DFT results

## ZnSc3N (Imma, orthorhombic)
r²SCAN results
ε_2 at 3 eV excluding the intraband (Drude) term: 13
ε_2 at 5 eV excluding the intraband (Drude) term: 7.5

## LuNaS2 (R-3m, rhombohedral), (0001) in-plane biaxial strain of -1.5%
GGA-PBEsol results
wavenumber of the lowest-lying optical phonon at the Brillouin zone centre (negative if imaginary): 124.2 cm-1
average ε_∞: 5.591
isotropically averaged refractive index n(λ → ∞): 2.365
n_e − n_o: -0.349

## MoSc2CaO6 (R3, rhombohedral), neutral Sc antisite on the Mo site, 40-atom cell, chemical potentials of the pure elements
r²SCAN results
E_f: -5.81 eV

## Cu2ScGdO2Te2 (P4mm, tetragonal)
MACE-MPA-0 (machine-learned potential) results
volume per atom: 18.3 Å3/atom

## Ga4CuMn5 (P4/mmm, tetragonal)
PET-OMat-S (machine-learned potential) results
volume per atom: 13.4 Å3/atom

## BaNiCuGa (R3m)
r²SCAN results
Re ε_r at 633 nm wavelength: -3.7
imaginary part of the relative permittivity at 633 nm: 13

## β-ZnP2 (P21/c), electrons
r2SCAN + spin-orbit coupling results
remark: The undoped crystal's own electrons and holes change the coefficient by 10 μV/K or more up to 10¹⁸ per cm³ at 900 K, and the second set's often at heavier doping and lower temperature too. Those values hang on the gap, and on giving electrons and holes the same relaxation time. r2SCAN usually makes a gap too narrow. HSE06 gives these bands a gap of 1.45 eV
maximum S²σ/τ at room temperature: 17 ×10¹⁰ W/(m K² s)
maximum S²σ/τ at 600 K: 37 ×10¹⁰ W/(m K² s)
maximum S²σ/τ at 900 K: 52 ×10¹⁰ W/(m K² s)

## MnCu2Sn (I4/mmm)
DFT-LDA results
remark: not the ground state
net magnetization: 0.00 μB per atom
experimental value: MnCu2Sn (L2_1, Fm-3m): saturation moment per atom = 1.03 μB

## TiLi2SiO5 (Pnma, orthorhombic), temperature: 300
r²SCAN results
largest eigenvalue of κ_lat (r2SCAN, phonon BTE, T = 300 K): 4.71 W/(m K)
isotope-pure κ_ph at room temperature, averaged over directions (BTE, r2SCAN): 3.84 W/(m K)
τ_4ph⁻¹/τ_tot⁻¹ for heat-carrying modes (r2SCAN-BTE, T = 300 K): 13.4 %
phonon mean free path at 50% cumulative lattice thermal conductivity at room temperature (BTE, r2SCAN): 24.5 nm
lattice thermal conductivity κ_a at room temperature from r2SCAN BTE calculations: 2.93 W/(m K)
phonon thermal conductivity along b at room temperature from r²SCAN Boltzmann transport calculations: 4.71 W/(m K)

## In4As3P (Pm-3m, cubic)
PET-OMAD-S (machine-learned potential) results
G_Hill: 27.92 GPa
Young's modulus (Voigt–Reuss–Hill average): 73.53 GPa
highest Gamma-point phonon wavenumber of the calculated cell: 190.8 cm-1
mixing enthalpy with respect to Fm-3m InP and Fm-3m InAs: 10.11 meV/atom
Voigt-Reuss-Hill Poisson ratio ν_VRH: 0.317
longitudinal sound velocity v_l (polycrystalline): 3.936 km/s

## K3FrH4 (I4/mmm, tetragonal)
r2SCAN+rVV10 results
volume per atom: 25.6 Å3/atom

## erniggliite (SnTl2As2S6)
r2SCAN+rVV10 shifted to the HSE06 gap results
ordinary index n_o at 589 nm (E ⊥ c): 3.33
n_c(589 nm): 3.10

## Pt2Pd2Rh (C2/m, monoclinic)
r²SCAN results
Curie transition temperature: 464 K
magnetic transition temperature (MFA): 613 K
Curie-Weiss temperature θ_CW: 553 K
energy span of the magnon dispersion: 889 meV

## MnV2O7 (R-3)
r2SCAN+U results
calculated electronic band gap: 2.51 eV

## AlGa2InSb4 (P-42m, tetragonal)
GGA-PBEsol results
remark: without LO-TO splitting
top zone-centre optical mode: 306 cm-1

## TiScGe4 (Amm2, orthorhombic)
r²SCAN results
average Bader volume per Sc atom: 11.1 Å3
average Bader volume per Ti atom: 10.9 Å3
average Bader volume per Ge atom: 20.3 Å3

## SrV0.25Ge0.75O3 (Pm-3m, cubic), random substitutional alloy
r2SCAN+U results
enthalpy of mixing: -7.1 meV/atom
solid-solution interaction parameter W: -0.190 eV per shared site
net spin magnetic moment per atom: 0.05 μB per atom
mass per unit volume: 6.04 g/cc
(V − V_Vegard)/V_Vegard: 0.5 %

## Li4CdAl3 (P-4m2)
r²SCAN results
partial DOS of Cd 4d states at E_F per eV and Cd atom: 0.010
partial DOS of Al 3p states at E_F per eV and Al atom: 0.36

## P4/nmm SnO(001) on Pnma LaAsTe(100)
r2SCAN+rVV10 with HSE06 band edges results
VBO (SnO relative to LaAsTe): -0.42 eV
CBO (SnO relative to LaAsTe): -0.63 eV

## VMo (Cmm2)
HSE results
calculated electronic band gap: 0.00 eV

## PbNbTiHf (P4mm, tetragonal)
DFT-LDA results
volume per atom: 19.0 Å3/atom

## Al4Pt3RuY2 (P-4m2, tetragonal)
r²SCAN results
calculated E_g^SOC: 0.00 eV

## KBrCl3 (P1, triclinic)
r2SCAN+rVV10 shifted to the HSE06 gap results
n (λ = 589 nm, E at 37° to c): 1.60
refractive index for 589 nm light polarised at an angle of 47° to the b-axis: 2.06
refractive index for 589 nm light polarised at an angle of 50° to the b-axis: 2.42

## Sr2CoSe2O6Cl2 (P21/c, monoclinic)
HSE results
calculated E_g^dir: 4.81 eV